Computed values

SevenNet-0 (machine-learned potential) predicts that dicalcium ruthenate (Cmce, #64) has a unit-cell volume (Z = 4) of 358.8 Å³ and a volume per atom of 12.81 Å³.

r2SCAN predicts that LuSbO4 (I4_1/a, #88) has a unit-cell volume (Z = 4) of 290.2 Å³ and a volume per atom of 12.09 Å³.

PBE gives EuRh2B2 (I4/mmm) a unit-cell volume of 152.8 Å³ and a number of formula units Z of 2.

rVV10 gives tribromofluoromethane (Pnma, #62) a unit-cell volume (Z = 4) of 502.1 Å³ and a volume per atom of 25.10 Å³.

r²SCAN+rVV10 gives PbTeS3 (Pnma) a unit-cell volume of 491.6 Å³, a number of atoms in the cell of 20 and a volume per atom of 24.58 Å³.

PBEsol predicts that Al3NiHf2 (R-3m, #166) has a unit-cell volume (hexagonal axes) of 286.1 Å³ and a number of formula units Z of 3.

PBEsol predicts that PbMg3 (P6_3/mmc, #194) has a unit-cell volume of 186.1 Å³ and a number of formula units Z of 2.

MACE-MPA-0 (machine-learned potential) gives Na3BrI2 (Immm) a unit-cell volume (Z = 2) of 389.0 Å³ and a volume per atom of 32.41 Å³.